Simulation summary

corundum-type Ta₂Mg₄O₉ in P3̄c1, trigonal | DD-RSH-CAM | theoretical band gap energy E_g from DD-RSH-CAM: 7.67 eV